First-principles data

crystal; space group; method; largest instantaneous local moment along one axis by DMFT [μB]; paramagnet's largest lasting local moment along one axis by DMFT [μB]; paramagnet's gap by DMFT [eV]
MgTi2O4; R3m; r²SCAN+DMFT at 600 K, paramagnetic; 1.34; 0.49; 0.0